DFT results

compound & space group & system & method & remark & result \\
\hline
YSc2Pd3 & P4/mmm & - & LDA & - & density of states within about 0.2 eV of the Fermi level 0.664 states/eV per atom \\
Hf0.78Mg0.22Ox glass & - & - & r2SCAN+rVV10 & a learned potential made the glass & electronic dielectric constant 4.15; static dielectric constant 18.1 \\
CaCu2S2 & P-3m1 & Ca vacancy, in the growth that favours it most & r2SCAN with HSE06 band edges & further charges may be stable & formation energy with Fermi level at valence band top (charge -2) 1.86 eV \\
BaMg2(BO3)2 & P-1 & - & r2SCAN & - & energy above hull 71 meV/atom; cohesive energy 6.05 eV/atom; density 3.35 g/cm³ \\
I4mm Pb2ZrTiO6(110) [perovskite (100)] on R-3m NaHoS2(10-14) & - & - & r2SCAN+rVV10 & - & work of separation 1.68 J/m²; shortest distance across 2.34 Å; interface dipole -0.694 eV \\
SrMgAl4 & #191 & - & r2SCAN & - & energy of formation -0.16 eV/atom \\
Sc6InGa5 & #71 & - & r2SCAN & - & nearest neighbours (Sc–Ga) 2.88 Å; nearest neighbours (Sc–In) 2.97 Å \\
CoGa2TeO6 & C2/c & - & r2SCAN+U & - & quadrupole coupling size (Ga) 18.5 MHz; highest NQR line (Ga) 10.3 MHz; field gradient Vzz (Te) -34.5 ×10²¹ V/m²; field gradient's asymmetry (Te) 0.46 \\